Calculated properties

When F on O's site next to Si on Sc's site in cubic Sc2O3 (Ia-3) is calculated with HSE06 hybrid DFT, the metastable transition level above valence band (+2/+1) is 4.93 eV, the metastable transition level below conduction band (+2/+1) is 0.77 eV, the metastable transition level above valence band (+1/0) is 4.46 eV, the metastable transition level below conduction band (+1/0) is 1.24 eV, the metastable transition level above valence band (0/-1) is 5.28 eV and the metastable transition level below conduction band (0/-1) is 0.41 eV.

We ran PBE0 on a pair made of lithium on the aluminum site and yttrium on the aluminum site in wurtzite AlN (P6_3mc) (remark: the host may rearrange around Li_Al–Y_Al(+1)) and found that its metastable transition level above valence band (+1/0) is 1.51 eV.

When a pair made of indium on the gallium site and oxygen on the arsenic site in zinc-blende GaAs (F-43m) is calculated with r2SCAN meta-GGA, the metastable transition level above valence band (+1/0) is 0.72 eV and the metastable transition level above valence band (0/-1) is 0.49 eV.

We ran HSE06 hybrid DFT on a pair made of indium on the hafnium site and strontium on the hafnium site in monoclinic HfO2 and found that its metastable transition level above valence band (-2/-3) is 1.67 eV and its metastable transition level below conduction band (-2/-3) is 4.01 eV.

When a pair made of oxygen on the nitrogen site and oxygen on the nitrogen site in c-BN is calculated with r2SCAN meta-GGA, the metastable transition level above valence band (+2/+1) is 4.14 eV and the metastable transition level above valence band (+1/0) is 2.84 eV.